{"compound": "Hf2NbSnS8", "space_group": "P2/m", "method": "PBEsol+DMFT", "electronic specific heat coefficient C_el/T [mJ/(mol K²)]": 9.96}
{"compound": "Ti₇Rh", "space_group": "Immm", "system": "(100) surface plane, d_slab = 4.6 Å", "method": "PBEsol+DMFT", "electronic specific heat coefficient C_el/T [mJ/(mol K²)]": 43.616}
{"compound": "ZrRuSi", "space_group": "Pnma", "method": "PBEsol+DMFT", "electronic specific heat coefficient C_el/T [mJ/(mol K²)]": 2.931}
{"compound": "L12 TiNi3", "space_group": "Pm-3m", "method": "PBEsol+DMFT", "electronic specific heat coefficient C_el/T [mJ/(mol K²)]": 3.528}
{"compound": "TaCo₂Ni", "space_group": "I4̄m2", "system": "under +3% shear between [100] and [001]", "method": "PBEsol+DMFT", "electronic specific heat coefficient C_el/T [mJ/(mol K²)]": 36.584}
{"compound": "WPd₃Cu₂", "space_group": "P4/mmm", "method": "PBEsol+DMFT", "electronic specific heat coefficient C_el/T [mJ/(mol K²)]": 9.132}
{"compound": "YTiPt₄Al₂", "space_group": "P6̄m2", "method": "PBEsol+DMFT", "electronic specific heat coefficient C_el/T [mJ/(mol K²)]": 13.152}
{"compound": "GdCu₂O₄", "space_group": "I4₁/a", "method": "PBEsol+DMFT", "electronic specific heat coefficient C_el/T [mJ/(mol K²)]": 17.535}
{"compound": "NbNi", "space_group": "P4/mmm", "method": "PBEsol+DMFT", "electronic specific heat coefficient C_el/T [mJ/(mol K²)]": 5.448}
{"compound": "Ni₇Sn", "space_group": "P6̄m2", "system": "constrained to the Ni₇Ge lattice", "method": "PBEsol+DMFT", "electronic specific heat coefficient C_el/T [mJ/(mol K²)]": 79.512}
{"compound": "Hf₂Nb₂N₃", "space_group": "I4/mmm", "method": "PBEsol+DMFT", "electronic specific heat coefficient C_el/T [mJ/(mol K²)]": 7.819}
{"compound": "Hf₂TiN₃", "space_group": "P2₁/m", "method": "PBEsol+DMFT", "electronic specific heat coefficient C_el/T [mJ/(mol K²)]": 5.406}
{"compound": "HfTiGe", "space_group": "Fmmm", "method": "PBEsol+DMFT", "electronic specific heat coefficient C_el/T [mJ/(mol K²)]": 8.322}
{"compound": "PrTiGe", "space_group": "P4/nmm", "method": "PBEsol+DMFT", "electronic specific heat coefficient C_el/T [mJ/(mol K²)]": 12.618}
{"compound": "TaV₂ Laves phase", "space_group": "Fd3̄m", "method": "PBEsol+DMFT", "electronic specific heat coefficient C_el/T [mJ/(mol K²)]": 17.526}
{"compound": "NiSnSb", "space_group": "Pmn2₁", "system": "(010) surface plane, d_slab = 10.9 Å", "method": "PBEsol+DMFT", "electronic specific heat coefficient C_el/T [mJ/(mol K²)]": 6.243}
{"compound": "niobium(IV) sulfide (NbS2)", "space_group": "Cmcm", "method": "PBEsol+DMFT", "electronic specific heat coefficient C_el/T [mJ/(mol K²)]": 7.719, "lab value": "NbS2 (phase not stated): Sommerfeld coefficient 10.71 mJ/(mol K²)"}
{"compound": "Ru₂Ga₂Ge", "space_group": "P3̄m1", "method": "PBEsol+DMFT", "electronic specific heat coefficient C_el/T [mJ/(mol K²)]": 6.690}
{"compound": "Ti₂AuAl", "space_group": "I4/mmm", "method": "PBEsol+DMFT", "electronic specific heat coefficient C_el/T [mJ/(mol K²)]": 19.824}
{"compound": "Zr2TiVN4", "space_group": "R3m", "system": "(11-20) surface, 4.6 Å film", "method": "PBEsol+DMFT", "electronic specific heat coefficient C_el/T [mJ/(mol K²)]": 18.096}
{"compound": "Fe₃Ir₃Co₈", "space_group": "Cmmm", "method": "PBEsol+DMFT", "electronic specific heat coefficient C_el/T [mJ/(mol K²)]": 139.48}
{"compound": "niobium(II) oxide (NbO)", "space_group": "Pm3̄m", "system": "at a pressure of 7.5 GPa", "method": "PBEsol+DMFT", "electronic specific heat coefficient C_el/T [mJ/(mol K²)]": 2.516, "lab value": "NbO (ordered defect NaCl, Pm-3m) at ambient pressure: Sommerfeld coefficient 2.48 mJ/(mol K²)"}
{"compound": "hexagonal vanadium diboride (VB2)", "system": "(101̄1) surface plane, d_slab = 11.7 Å", "method": "PBEsol+DMFT", "electronic specific heat coefficient C_el/T [mJ/(mol K²)]": 2.400}
{"compound": "RhRu", "space_group": "Pm3̄m", "method": "PBEsol+DMFT", "electronic specific heat coefficient C_el/T [mJ/(mol K²)]": 17.816}
{"compound": "TiBr₂Cl", "space_group": "Ama2", "method": "PBEsol+DMFT", "electronic specific heat coefficient C_el/T [mJ/(mol K²)]": 16.176}
{"compound": "VMo₂CrO₆", "space_group": "R3", "method": "PBEsol+DMFT", "electronic specific heat coefficient C_el/T [mJ/(mol K²)]": 15.67}
{"compound": "PtAlNi", "space_group": "P3m1", "method": "PBEsol+DMFT", "electronic specific heat coefficient C_el/T [mJ/(mol K²)]": 7.803}
{"compound": "FeCo₉Zn₂", "space_group": "P4/mmm", "method": "PBEsol+DMFT", "electronic specific heat coefficient C_el/T [mJ/(mol K²)]": 177.7}
{"compound": "D019 MoCo₃", "method": "PBEsol+DMFT", "electronic specific heat coefficient C_el/T [mJ/(mol K²)]": 16.508}
{"compound": "Cu2OSe", "space_group": "Cc", "method": "PBEsol+DMFT", "electronic specific heat coefficient C_el/T [mJ/(mol K²)]": 3.028}
{"compound": "Mg₃Co₄Si₄", "space_group": "I4̄3m", "method": "PBEsol+DMFT", "electronic specific heat coefficient C_el/T [mJ/(mol K²)]": 11.81}
{"compound": "NbMoCN", "space_group": "R3m", "system": "at 5 GPa", "method": "PBEsol+DMFT", "electronic specific heat coefficient C_el/T [mJ/(mol K²)]": 3.796}